{"formula": "InGaAl8As8Sb2", "sg": "C2", "xc": "DFT (PBEsol)", "unit cell volume (40 atoms) [Å³]": 981.2, "volume per atom [Å³]": 24.53}
{"formula": "Zr2Hf3Ir", "sg": "R-3m", "xc": "HSEsol", "unit cell volume (hexagonal axes, 18 atoms) [Å³]": 374.2}
{"formula": "ZnGa2SiS6", "sg": "P1", "xc": "r2SCAN+rVV10", "unit cell volume [Å³]": 416.0, "number of atoms in the cell": 20, "volume per atom [Å³]": 20.80}
{"formula": "Ca2P", "sg": "R-3m", "xc": "HSE06+D3(BJ)", "unit cell volume (hexagonal axes, 9 atoms) [Å³]": 294.8}
{"formula": "Sc2Pb3Ge", "sg": "Pm", "xc": "DFT (r2SCAN)", "unit cell volume [Å³]": 144.7, "number of atoms in the cell": 6}
{"formula": "Sc2PtCuAl4", "sg": "Amm2", "xc": "r2SCAN+SOC", "unit cell volume [Å³]": 267.9, "number of atoms in the cell": 16}
{"formula": "AgZn2GaS4", "sg": "Pmn21", "xc": "DFT (PBEsol)", "unit cell volume [Å³]": 323.6, "number of atoms in the cell": 16}
{"formula": "RaAs2O6", "sg": "P-31m", "xc": "SOGGA", "unit cell volume (Z = 1) [Å³]": 126.0, "volume per atom [Å³]": 14.00}
{"formula": "BaFeTaO5", "sg": "R-3m", "xc": "r2SCAN+U", "unit cell volume (hexagonal axes) [Å³]": 1208, "number of formula units Z": 12}
{"formula": "MoSb2O6", "sg": "Aea2", "xc": "DFT (r2SCAN)", "unit cell volume [Å³]": 517.7, "number of atoms in the cell": 36}
{"formula": "MoSSe", "sg": "P-3m1", "xc": "PBE+D3(BJ)", "unit cell volume [Å³]": 110.9, "number of atoms in the cell": 6}
{"formula": "SrBa3S4", "sg": "P4/mmm", "xc": "vdW-DF", "unit cell volume [Å³]": 267.0, "number of formula units Z": 1}
{"formula": "anatase titanium dioxide", "sg": "I41/amd", "xc": "hybrid DFT (HSE06)", "unit cell volume (12 atoms) [Å³]": 135.9}
{"formula": "NbW2", "sg": "P-3m1", "xc": "DFT (r2SCAN)", "unit cell volume [Å³]": 49.49, "number of atoms in the cell": 3, "volume per atom [Å³]": 16.50}
{"formula": "Zn2Sb2O7", "sg": "C2/m", "xc": "r2SCAN-L", "unit cell volume (Z = 2) [Å³]": 315.2}
{"formula": "RbHS", "sg": "P21/m", "xc": "DFT (r2SCAN)", "unit cell volume (Z = 2) [Å³]": 159.3, "volume per atom [Å³]": 26.55}
{"formula": "Bi4Sb2Se9", "sg": "Cm", "xc": "DFT (LDA)", "unit cell volume [Å³]": 821.0, "number of atoms in the cell": 30, "volume per atom [Å³]": 27.37}
{"formula": "MgTlO6I", "sg": "P312", "xc": "SCAN", "unit cell volume [Å³]": 108.6, "number of atoms in the cell": 9, "volume per atom [Å³]": 12.06}
{"formula": "MoSCl", "sg": "F-43m", "xc": "r2SCAN+rVV10", "unit cell volume [Å³]": 912.0, "number of formula units Z": 16}
{"formula": "RbAlUS4", "sg": "P-1", "xc": "r2SCAN+rVV10", "unit cell volume (14 atoms) [Å³]": 366.8}
{"formula": "BeCd2Te3", "sg": "P3m1", "xc": "DFT (PBEsol)", "unit cell volume [Å³]": 359.7, "number of formula units Z": 2, "volume per atom [Å³]": 29.98}
{"formula": "SrIrAs", "sg": "P213", "xc": "DFT (r2SCAN)", "unit cell volume (12 atoms) [Å³]": 279.8}
{"formula": "FrGe2F5", "sg": "I4/mmm", "xc": "PET-MAD-S 1.6 (machine-learned potential)", "unit cell volume [Å³]": 281.7, "number of atoms in the cell": 16}
{"formula": "Y3GaN", "sg": "Pm-3m", "xc": "DFT (r2SCAN)", "unit cell volume (Z = 1) [Å³]": 106.2}